DFT results

r2SCAN+U predicts that Zn2Cr2O7 (C2/c) has a log moment slope with log volume of -0.25 and a hydrostatic bulk modulus of 37.6 GPa.